Calculated properties

According to MS0, ZrNH in P4/nmm has an onset of the high-absorption region (α ≥ 10/μm) of 2.714 eV, a reflectance (589 nm) of 26.82 %, an index of refraction at 589 nm of 3.148, an imaginary refractive index (589 nm) of 0.028, an index of refraction at 193 nm of 2.271 and an imaginary refractive index (193 nm) of 1.846.
According to r2SCAN+rVV10 and r2SCAN, Rb2Se2 in P-62m (remark: signs depend on the cell's orientation) has a piezoelectric stress constant (e11) of -0.03 C m⁻².